First-principles data

1. FeCo₄Al₃ (P4/mmm): r2SCAN meta-GGA (remark: the magnetic order is undecided) total magnetic moment 5.45 μB/formula unit